Simulation summary

CuAlSSe in C2 was studied in PBEsol (remark: doubtful: it relaxed to a cell whose proportions differ from the given one's by over 8%), where its conventional cell volume equals 313.0 Å³ and its number of formula units Z equals 4. Within r²SCAN, Fe4Co3NiB4 in No. 38 is found to have a conventional cell volume (24 atoms) of 213.5 Å³ and a volume per atom of 8.896 Å³. PtF2 in No. 136 was studied in r²SCAN, where its conventional cell volume equals 83.72 Å³, its number of atoms in the cell equals 6 and its volume per atom equals 13.95 Å³. Within r²SCAN, Ni3W7O20 in No. 12 is found to have a conventional cell volume (Z = 2) of 644.4 Å³. YNbSi in No. 139 was studied in PBEsol, where its conventional cell volume (12 atoms) equals 240.4 Å³. Within PBE, BaCaRu2O6 in No. 44 is found to have a conventional cell volume (20 atoms) of 250.4 Å³. Within r²SCAN, Li2CoRhS4 in No. 164 is found to have a conventional cell volume of 119.8 Å³ and a number of atoms in the cell of 8. Within MACE-MPA-0 (machine-learned potential), Zr2GeSiO8 in No. 5 is found to have a conventional cell volume of 595.6 Å³ and a number of formula units Z of 2. Within r²SCAN, Dy4GaSbS9 in No. 41 is found to have a conventional cell volume (Z = 8) of 2633 Å³ and a volume per atom of 21.94 Å³. Within r²SCAN, Ca2MgPAs in Cmc21 is found to have a conventional cell volume of 490.0 Å³ and a number of formula units Z of 4. Ti5WRu6 in Immm was studied in PBEsol, where its conventional cell volume equals 341.1 Å³, its number of formula units Z equals 2 and its volume per atom equals 14.21 Å³. SmMgAu in No. 189 was studied in r²SCAN, where its conventional cell volume equals 211.1 Å³ and its number of atoms in the cell equals 9.